Simulation summary

We ran r2SCAN on AgTe2 (Pa-3) and found that its unit cell volume (12 atoms) is 345.4 Å³.
We ran r2SCAN on ordered Cs₁.₅Na₀.₅AuAs (Pm, no. 6) and found that its unit cell volume is 278.9 Å³, its number of atoms in the cell is 8 and its volume per atom is 34.87 Å³.
When ordered CdPbAs₀.₅PSb₀.₅ (C2, no. 5) is calculated with PBEsol, the volume of the conventional unit cell is 468.9 Å³ and the number of atoms in the cell is 16.
We ran r²SCAN+rVV10 on Zr₂AlSb₂ (zirconium aluminum antimonide) (P1, no. 1) and found that its unit cell volume is 1732 Å³, its number of atoms in the cell is 80 and its volume per atom is 21.65 Å³.
We ran r2SCAN on Ac₂NiCu intermetallic (Fm3̄m, no. 225) and found that its volume of the unit cell is 416.2 Å³ and its number of atoms in the cell is 16.
When bismuth tantalate (I4₁/a, no. 88) is calculated with HSE06, the unit cell volume (Z = 4) is 320.6 Å³.
We ran r2SCAN on Ti₃MnAu₈ intermetallic (Immm, no. 71) and found that its volume of the conventional unit cell (Z = 2) is 404.7 Å³.
We ran r2SCAN on Zr₂Ni₃Rh₃ intermetallic (Pmmm, no. 47) and found that its unit-cell volume (8 atoms) is 113.0 Å³.
We ran PBE on B2 AlRu and found that its conventional cell volume is 27.08 Å³ and its number of formula units Z is 1.
We ran PBE on SrTi₂SnO₆ (strontium titanium tin oxide) (Fm3̄m, no. 225) and found that its volume of the conventional unit cell is 489.8 Å³ and its number of formula units Z is 4.
When AlGa₃N₃As (Cm, no. 8) is calculated with HSE06, the unit cell volume is 218.1 Å³ and the number of formula units Z is 2.
When ZnNiP (zinc nickel phosphide) (I4/mmm, no. 139) is calculated with r²SCAN+rVV10, the volume of the unit cell (12 atoms) is 154.5 Å³.